Crystal & Symmetry & Method & Remark & Result \\
\hline
tetragonal BaMgAlGe₂ & I-4m2 & r2SCAN & - & conventional cell volume 240.0 Å³; number of formula units Z 2; volume per atom 24.00 Å³ \\
Ni2Al & Cmc21 & HSE06 & - & conventional cell volume (Z = 4) 139.9 Å³ \\
cubic ScPtAuAl & F-43m & HSE06 & - & conventional cell volume (16 atoms) 268.8 Å³ \\
ScSBr & C2/m & r2SCAN+D3(BJ) & - & conventional cell volume 335.3 Å³; number of atoms in the cell 12; volume per atom 27.94 Å³ \\
InGa2AlAs4 & P-42m & PET-OMAD-S (machine-learned potential) & - & conventional cell volume (8 atoms) 192.8 Å³ \\
alpha-chromium metal & - & PBE & doubtful & conventional cell volume 23.09 Å³; number of atoms in the cell 2; volume per atom 11.55 Å³ \\
orthorhombic Ba₃SiS₃O₂ & Cmm2 & SevenNet-0+D3(BJ) (machine-learned potential) & - & conventional cell volume (18 atoms) 455.2 Å³ \\
orthorhombic Cd₄STe₃ & Pmm2 & PBEsol+D3 & - & conventional cell volume 246.6 Å³; number of atoms in the cell 8; volume per atom 30.82 Å³ \\
hexagonal ScCuIn & P-62m & r2SCAN & - & conventional cell volume 165.6 Å³; number of atoms in the cell 9 \\
monoclinic TiSi₃O₈ & C2 & SevenNet-0 (machine-learned potential) & - & conventional cell volume (Z = 2) 435.4 Å³ \\
tetragonal BaSr₂Ge₃O₉ & P4/mmm & rigid-ion Morse (force field) & - & conventional cell volume 172.3 Å³; number of atoms in the cell 15 \\
tetragonal Cs₂CdCl₂Br₂ & I4/mmm & r2SCAN & - & conventional cell volume 504.0 Å³; number of formula units Z 2 \\
EuPdAgAs2 & P4/nmm & MACE-MPA-0 (machine-learned potential) & - & conventional cell volume 211.0 Å³; number of atoms in the cell 10 \\
monoclinic C₁₀H₈N₂S₂ & P2₁/c & r2SCAN+D3(BJ) & - & conventional cell volume (44 atoms) 464.2 Å³ \\
tetragonal BaMgTe₂ & P4/mmm & PBEsol & - & conventional cell volume 141.4 Å³; number of atoms in the cell 4; volume per atom 35.35 Å³ \\
rhombohedral Li₂Zn & R3m & PW91 & - & conventional cell volume (hexagonal axes, Z = 3) 150.8 Å³ \\
L12 Pt₃Pb & Pm-3m & PBEsol & - & conventional cell volume 67.33 Å³; number of formula units Z 1 \\
LiAgMg2Pd(PO4)2(SO4) & C2/c & r2SCAN+rVV10 & - & conventional cell volume (80 atoms) 876.0 Å³; volume per atom 10.95 Å³ \\
orthorhombic TaNbMnB₄ & Imm2 & MACE-MPA-0 (machine-learned potential) & - & conventional cell volume 136.0 Å³; number of formula units Z 2 \\
stannite Cu₂HgSiTe₄ & I-42m & PET-OMat-S (machine-learned potential) & - & conventional cell volume 460.0 Å³; number of formula units Z 2 \\
triclinic C₂₀H₁₆Br₂CuN₈S₂ & P-1 & r2SCAN+rVV10 & - & conventional cell volume (49 atoms) 551.2 Å³ \\
trigonal Cd₃STe₂ & P31m & BLYP & - & conventional cell volume 417.4 Å³; number of formula units Z 2; volume per atom 34.79 Å³ \\
orthorhombic VPt & Cmmm & PBEsol & - & conventional cell volume 111.3 Å³; number of atoms in the cell 8; volume per atom 13.91 Å³ \\
tetragonal CaPtGaAl₂ & I4mm & PET-OMat-S (machine-learned potential) & - & conventional cell volume (Z = 2) 195.7 Å³ \\
SnSi3O8 & C2 & r2SCAN & - & conventional cell volume 362.9 Å³; number of formula units Z 2 \\
γ-MnS & P63mc & BLYP & not the ground state & conventional cell volume (Z = 2) 94.85 Å³ \\
monoclinic NaBiO₂ & C2/c & r2SCAN & - & conventional cell volume 248.3 Å³; number of atoms in the cell 16; volume per atom 15.52 Å³ \\
trigonal silicon phosphide (SiP) & P-3m1 & PET-OMat-S+D3(BJ) (machine-learned potential) & - & conventional cell volume (4 atoms) 77.08 Å³; volume per atom 19.27 Å³ \\
rock salt cesium fluoride & - & PET-OMat-S (machine-learned potential) & - & conventional cell volume (Z = 4) 229.0 Å³ \\
rhombohedral barium tin oxide (BaSnO₃) & R-3 & r2SCAN & - & conventional cell volume (hexagonal axes) 485.4 Å³; number of atoms in the cell 30 \\
triclinic HgPSe₂S & P-1 & r2SCAN+rVV10 & - & conventional cell volume 256.6 Å³; number of formula units Z 2 \\
orthorhombic zinc silicon nitride & Pna2₁ & r2SCAN & - & conventional cell volume (16 atoms) 164.7 Å³; volume per atom 10.29 Å³ \\